{"formula": "NbRbNaSe₂", "sg": "P3m1", "xc": "PBE", "unit cell volume [Å³]": 141.1, "number of atoms in the cell": 5}
{"formula": "Co₂DySi₂", "sg": "I4/mmm", "xc": "PBEsol", "unit cell volume (10 atoms) [Å³]": 141.2}
{"formula": "In₄Pd", "sg": "P4/nbm", "xc": "MACE-MPA-0 (machine-learned potential)", "unit cell volume (10 atoms) [Å³]": 243.9}
{"formula": "CoFe₃", "sg": "P4/mmm", "xc": "r2SCAN", "unit cell volume [Å³]": 46.00, "number of formula units Z": 1}
{"formula": "K2PtTe2", "sg": "Immm", "xc": "r²SCAN+rVV10", "unit cell volume (10 atoms) [Å³]": 317.6}
{"formula": "BaGe4O9", "sg": "Pca21", "xc": "r2SCAN", "unit cell volume [Å³]": 749.3, "number of formula units Z": 4}
{"formula": "LiAu3", "sg": "Fmmm", "xc": "LDA", "unit cell volume (16 atoms) [Å³]": 249.2}
{"formula": "Al₈Au₅La₂Si₂", "sg": "Cmmm", "xc": "r2SCAN", "unit cell volume [Å³]": 663.0, "number of atoms in the cell": 34}
{"formula": "CoCrGe", "sg": "P6₃/mmc", "xc": "r2SCAN", "unit cell volume [Å³]": 74.88, "number of formula units Z": 2, "volume per atom [Å³]": 12.48}
{"formula": "CrTi3N4", "sg": "Pm-3m", "xc": "r2SCAN", "unit cell volume [Å³]": 74.72, "number of formula units Z": 1}
{"formula": "Pt₂TiSe₅Te", "sg": "Cm", "xc": "SCAN+rVV10", "unit cell volume [Å³]": 420.7, "number of formula units Z": 2}
{"formula": "Cd₃S₂Te", "sg": "Imm2", "xc": "Stillinger-Weber (force field)", "unit cell volume (12 atoms) [Å³]": 331.0}
{"formula": "Al₂InP₂N", "sg": "P3m1", "xc": "PBEsol", "unit cell volume [Å³]": 111.3, "number of formula units Z": 1, "volume per atom [Å³]": 18.56}
{"formula": "half-Heusler NiTiSb", "xc": "HSE06", "unit cell volume [Å³]": 203.7, "number of atoms in the cell": 12}
{"formula": "Al₅InAs₃Sb₃", "sg": "P3m1", "xc": "rev-vdW-DF2", "unit cell volume (Z = 1) [Å³]": 329.6, "volume per atom [Å³]": 27.46}
{"formula": "GaV₂C", "sg": "R3m", "xc": "MACE-MPA-0 (machine-learned potential)", "unit cell volume (hexagonal axes) [Å³]": 144.0, "number of atoms in the cell": 12, "volume per atom [Å³]": 12.00}